When AuPd₇P₂ (I4/mmm, no. 139) is calculated with r2SCAN meta-GGA, the states at the Fermi level per eV per atom of its element (Pd 4d) is 0.39, the states at the Fermi level per eV per atom of its element (Au 5d) is 0.24 and the states at the Fermi level per eV per atom of its element (P 3p) is 0.60.